DFT results

compound; symmetry; system; functional; result
AlB2Ru5Ta2; #127; -; DFT-r2SCAN; "optical reflectivity R at 450 nm 51 %; optical reflectivity R at 550 nm 51 %; optical reflectivity R at 633 nm 50 %; optical reflectivity R at 650 nm 50 %"
Ag3Ca2Sn2; #12; -; DFT-r2SCAN; "width of the hyperbolic frequency range 0.00 eV; average interband ε₂ between 800 and 2500 nm 27"
GaInO4Zn; #10; vacancy–lithium complex (V_Zn–Li_Zn), atomically ordered alloy; PBE0; "pairing energy ((Li_Zn-V_Zn)[2-] from Li_Zn[-] + V_Zn[-], energy released on pairing) -0.06 eV; pairing energy ((Li_Zn-V_Zn)[3-] from Li_Zn[-] + V_Zn[2-], energy released on pairing) -0.76 eV"
BeCdS2; #122; electrons; r2SCAN with spin–orbit coupling; "largest ratio of power factor to scattering time at 300 K 2.1 ×10¹⁰ W/(m K² s); largest ratio of power factor to scattering time at 600 K 5.8 ×10¹⁰ W/(m K² s); largest ratio of power factor to scattering time at 900 K 13 ×10¹⁰ W/(m K² s)"
NbO6SnTi; #163; -; r2SCAN+U; "imaginary part of the dielectric constant due to interband transitions at 3 eV 0.06; imaginary part of the dielectric constant due to interband transitions at 5 eV 6.1"
MnAg3Au12; P4/mmm; -; DFT-r2SCAN; Mn-site μ_spin magnitude (incl. SOC) 4.37 Bohr magnetons
FHo3O12Se4; #186; -; DFT-r2SCAN; "Pugh's ratio B/G 1.71; longitudinal acoustic velocity 4.37 km s⁻¹; speed of sound (transverse waves) 2.50 km s⁻¹; Debye-averaged speed of sound 2.78 km s⁻¹; θ_Debye 332 K; theoretical minimum κL 0.84 W/(m K)"
Cu3O8V2; #14; temperature: 600 K; DFT-r2SCAN; "median speed of the phonons responsible for heat conduction along the hardest heat-flow direction 1.5 km s⁻¹; median τph (heat carriers, lowest-κ direction) 4.6 ps"